Simulation summary

With r2SCAN, we obtain for CsAuSe3 (space group C2/c) a cell volume V (Z = 4) of 659.3 Å³ and a volume per atom of 32.97 Å³.